crystal; space group; method; minimal coincident interface area with diamond(001) within 2% mismatch [Å²]; misfit strain for the best simple match to diamond(001) [%]
Ge1 Ni2 Zr1; Pnma; r2SCAN; 63; 20.8